EAM (force field) predicts that Pt7W in I4/mmm, No. 139 has a unit cell volume (16 atoms) of 246.7 Å³.

WC gives ordered Hg0.4Zn0.6Te in R3m, No. 160 a unit cell volume (hexagonal axes) of 937.7 Å³ and a number of atoms in the cell of 30.